Computed values

At the GGA-PBEsol level, IrCo5 (Amm2) shows a current-weighted electron mean free path at 300 K of 4.9 nm and a net majority-spin polarisation of the electric current of 15 %. At the GGA-PBEsol level, bcc Fe (Im-3m) shows a current-weighted electron mean free path at 300 K of 11 nm and a net majority-spin polarisation of the electric current of 21 %. At the GGA-PBEsol level, MnCo8 (I4/mmm) shows a current-weighted electron mean free path at 300 K of 18 nm and a net majority-spin polarisation of the electric current of 84 %. According to GGA-PBEsol, Pd4Mn (I4/m) has a current-weighted electron mean free path at 300 K of 9.6 nm and a magnitude of the current spin polarization of 0.0 %. At the GGA-PBEsol level, Os2GdB2 (Fddd) shows a current-weighted electron mean free path at 300 K of 5.7 nm and a net majority-spin polarisation of the electric current of -35 %. At the GGA-PBEsol level, Mn3B2 (P4/mbm) shows a current-weighted electron mean free path at 300 K of 3.2 nm and a net majority-spin polarisation of the electric current of -55 %.